Formula, Space group, System, Functional, Result, expt.
HfZr4Ag, #123, "V_Hf[0] center, 24-atom supercell", r2SCAN+rVV10+SOC, density of states within about 0.4 eV of the Fermi level 1.053 states/eV per atom, -
ordered Rb0.4Li0.6Br, #12, -, r2SCAN+rVV10, electron density of states mass 0.37 m_e; effective density of conduction states at 300 K 5.5e+18 per cm³; distance to the next conduction band 1.43 eV; hole mass 1.9 m_e; hole density of states mass 2.5 m_e; effective density of valence states at 300 K 9.8e+19 per cm³, -
Mg4AuIn, #47, -, DFT (r2SCAN), unscreened plasma energy of free electrons 6.08 eV; least unscreened plasma energy over polarisations 5.68 eV; lowest plasmon 10.23 eV; plasmonic quality −ε1/ε2 at 633 nm 0.21; sunlight absorbed by an opaque piece 29 %; daylight through a 10 nm film 16 %, -
In3Al3P2Sb4, #156, under 3 GPa pressure, DFT (PBEsol), lowest optical phonon at the zone centre (negative if imaginary) 24.76 cm⁻¹, -
NaCuHfSeS2, #63, -, DFT (r2SCAN), volume 20.4 Å³ per atom, -
MnNiIrGa, #119, -, DFT (r2SCAN), net magnetic moment 0.00 μB per atom, -
ScPd2Ge, #63, -, DFT (r2SCAN), formation energy -0.85 eV per atom, -
YSi, #11, -, hybrid DFT (HSE06), computed band gap 0.00 eV, "YSi (Cmcm): band gap 0 eV (metallic, no gap)"
NbNi5Cu2 (0 0 1), #139, ISPIN = 1, DFT (r2SCAN), surface energy 1.93 J/m², -
Sr2CaSnSe4, #10, -, hybrid DFT (HSE06), electronic permittivity 6.29; refractive index 2.51; birefringence 0.097; reflectance below the gap 0.185; electronic polarisability 34.8 Å³ per formula unit, -
CdB2PbO6, #148, -, DFT (PBEsol), volume 11.3 Å³ per atom, -
tetragonal La2O2Te(101)/cubic CaO(100), -, -, r2SCAN+rVV10, work of separation 0.742 J/m²; shortest distance across 2.43 Å; interface dipole 0.0225 eV, -